First-principles data

When K4CrBr6 (space group No. 15) is calculated with r2SCAN+U+rVV10, the fully spin-polarised energy range at the top of the valence band is 1.81 eV and the onset of opposite-spin states above the bottom of the conduction band is 1.94 eV.
We ran r2SCAN+U on Na3CeY2O6 (space group No. 12) and found that its fully spin-polarised energy range at the top of the valence band is 3.19 eV and its onset of opposite-spin states above the bottom of the conduction band is 0.07 eV.
We ran r2SCAN+U on TlBa2PuF8 (space group No. 119) and found that its fully spin-polarised energy range at the top of the valence band is 2.21 eV and its onset of opposite-spin states above the bottom of the conduction band is 0.99 eV.
We ran r2SCAN+rVV10 on NaCeP2Se6 (space group No. 14) and found that its fully spin-polarised energy range at the top of the valence band is 0.69 eV and its onset of opposite-spin states above the bottom of the conduction band is 0.58 eV.